{"formula": "Ga2AlB2As5", "sg": "Cm, monoclinic", "case": "ε_biax = -1% in the (010) plane", "xc": "HSE06", "calculated lowest direct band-gap energy E_dir [eV]": 1.224}
{"formula": "Mg3Hg2Se2Te3", "sg": "Imm2, orthorhombic", "xc": "vdW-DF-C09", "calculated lowest direct band-gap energy E_dir [eV]": 0.956}
{"formula": "gallium monoxide", "sg": "Immm, orthorhombic", "case": "under 4 GPa", "xc": "PBEsol", "calculated lowest direct band-gap energy E_dir [eV]": 2.090}
{"formula": "Ga3BP4", "sg": "R3m, rhombohedral", "xc": "DD-r2SCANH", "calculated lowest direct band-gap energy E_dir [eV]": 1.574}
{"formula": "K2PtH4", "sg": "P42/mnm, tetragonal", "xc": "MS2", "calculated lowest direct band-gap energy E_dir [eV]": 3.388}
{"formula": "SrMgO4", "sg": "C2", "case": "+0.5% biaxial strain in the (100) plane", "xc": "r2SCAN", "calculated lowest direct band-gap energy E_dir [eV]": 3.886}
{"formula": "Sn2Pb3Se2Te3", "sg": "R-3m, rhombohedral", "xc": "HSE06", "calculated lowest direct band-gap energy E_dir [eV]": 0.507}
{"formula": "Mg2CdO3", "sg": "Immm", "xc": "HSE06", "calculated lowest direct band-gap energy E_dir [eV]": 4.156}
{"formula": "In2Ga3P5", "sg": "Cm, monoclinic", "case": "ε = +2.4% along [010], all other strain components zero", "xc": "r2SCAN", "calculated lowest direct band-gap energy E_dir [eV]": 1.444, "experiment": "Ga0.6In0.4P (alloy, F-43m): optical gap 1.85 eV (approximate, 3.5-4 nm film made by ion implantation on GaP(111), optical absorption)"}
{"formula": "C14H6Br2O2", "sg": "P-1", "case": "at 2 GPa", "xc": "GW (G₀W₀@PBEsol)", "calculated lowest direct band-gap energy E_dir [eV]": 2.648}
{"formula": "C6H4F8N2O6", "sg": "P-1", "case": "+1.6% biaxial strain in the (100) plane, other dimensions held", "xc": "vdW-DF-C09", "calculated lowest direct band-gap energy E_dir [eV]": 4.266}
{"formula": "YHfNO2", "sg": "I212121, orthorhombic", "xc": "PBEsol", "calculated lowest direct band-gap energy E_dir [eV]": 2.874}